r²SCAN+U gives MgFe3O6 [R3] a unit cell volume (hexagonal axes, Z = 6) of 600.6 Å³.
r²SCAN+rVV10 gives tetragonal Nb3WMo [I4mm, #107] a unit cell volume of 168.6 Å³ and a number of atoms in the cell of 10.
MACE-MPA-0 (machine-learned potential) predicts that orthorhombic NbMo11 [Immm, #71] has a unit cell volume of 381.2 Å³ and a number of atoms in the cell of 24.
r²SCAN predicts that BaGaH5 [R32] has a unit cell volume (hexagonal axes) of 264.6 Å³ and a number of formula units Z of 3.
r²SCAN predicts that Ca2Hf2ZrC3O2 [I4/mmm] has a unit cell volume of 262.4 Å³, a number of formula units Z of 2 and a volume per atom of 13.12 Å³.
r²SCAN+U gives monoclinic CaB2O4 (calcium metaborate) [P2_1/c, #14] a unit cell volume of 502.3 Å³ and a number of atoms in the cell of 56.
PBEsol predicts that monoclinic Ba2LaZrO6 [C2/m, #12] has a unit cell volume of 328.0 Å³, a number of formula units Z of 2 and a volume per atom of 16.40 Å³.
r²SCAN+D3(BJ) gives monoclinic NbSn2Se2S4 [C2/m, #12] a unit cell volume (18 atoms) of 421.5 Å³.